Calculated properties

r2SCAN gives ErCo4B in P6/mmm a local magnetic moment on B excluding 4f moments of -0.07 μB.